Computed values

Within r²SCAN + spin-orbit coupling, VCoRuSn [F-43m] is found to have a vanadium orbital moment m_orb for S ∥ a of -0.008 μB, a cobalt orbital moment m_orb for S ∥ a of 0.043 μB and a ruthenium orbital moment m_orb for S ∥ a of -0.014 μB.
Within r²SCAN, YMgAu2Ga2 [P-3m1] is found to have a reflectance trough wavelength of 560 nm and a reflectivity at the dip wavelength of 38 %.